PbCr4Se8 (space group R-3m) | r2SCAN+rVV10 | conventional cell volume (hexagonal axes, Z = 3) 941.1 Å³ | volume per atom 24.13 Å³